| formula | space group | case | method | remark | thermopower S with 1e+18 carriers/cm³ at 300 K [μV K⁻¹] | thermopower S with 1e+19 carriers/cm³ at 300 K [μV K⁻¹] | thermopower S with 1e+20 carriers/cm³ at 300 K [μV K⁻¹] | thermopower S with 1e+21 carriers/cm³ at 300 K [μV K⁻¹] |
|---|---|---|---|---|---|---|---|---|
| ceria (cerium(IV) oxide) | Fm-3m, #225 | free carriers (electrons) | HSE06 + spin-orbit coupling | The electrons are so heavy that they may hop rather than move in bands, which the calculation assumes | -847 | -649 | -451 | -259 |